{"compound": "MgHg3S4", "space_group": "No. 215", "system": "S_Hg center", "method": "r²SCAN+rVV10 with HSE06 band edges", "ZPL for capture of a valence-band hole (initial charge state 0) [eV]": 0.70, "reorganization energy for hole capture by the q = 0 defect [eV]": 0.49, "average phonon energy ⟨ħω⟩ for hole trapping at a defect of charge 0 [meV]": 18, "S (Huang–Rhys, lower bound) for h⁺ capture at q = 0": 26.6, "classical barrier ΔEb for non-radiative hole capture in the 0 charge state [eV]": 0.02}
{"compound": "scheelite-type ScVO4", "system": "Cl_O center", "method": "r²SCAN with HSE06 band edges", "remark": "further charges may be stable", "ZPL for capture of a valence-band hole (initial charge state 0) [eV]": 2.73, "reorganization energy for hole capture by the q = 0 defect [eV]": 0.73, "average phonon energy ⟨ħω⟩ for hole trapping at a defect of charge 0 [meV]": 82, "S (Huang–Rhys, lower bound) for h⁺ capture at q = 0": 8.9, "classical barrier ΔEb for non-radiative hole capture in the 0 charge state [eV]": 1.37, "peak emission energy Eem for hole capture at charge 0 (if radiative) [eV]": 2.00}
{"compound": "Cs2TeI6", "space_group": "Fm-3m", "system": "I vacancy", "method": "r²SCAN+rVV10 with HSE06 band edges", "E_ZPL (electron capture, initial charge +1) [eV]": 0.92, "lattice reorganization energy λ (e⁻ capture, initial q = +1) [eV]": 0.65, "average phonon energy ⟨ħω⟩ for electron trapping at a defect of charge +1 [meV]": 18, "Huang–Rhys factor S (lower bound, electron capture, q = +1)": 36.6, "classical barrier height Eb for radiationless electron capture at defect charge +1 [eV]": 0.03}
{"compound": "Al2Se3", "space_group": "No. 9", "system": "N_Se center, Wyckoff site 4a, x = 0.16, y = 0.08, z = 0.38", "method": "r²SCAN+rVV10 with HSE06 band edges", "remark": "further charges may be stable", "E_ZPL (electron capture, initial charge 0) [eV]": 2.34, "lattice reorganization energy λ (e⁻ capture, initial q = 0) [eV]": 0.33, "average phonon energy ⟨ħω⟩ for electron trapping at a defect of charge 0 [meV]": 39, "Huang–Rhys factor S (lower bound, electron capture, q = 0)": 8.5, "classical barrier height Eb for radiationless electron capture at defect charge 0 [eV]": 3.09, "peak photon energy emitted if electron capture by the 0 charge state is radiative [eV]": 2.01}